Compound; Case; Theory; Calculated E_g^dir [eV]
alpha-strontium metasilicate; (100) in-plane biaxial strain of -1.6%; DFT (PBEsol); 4.782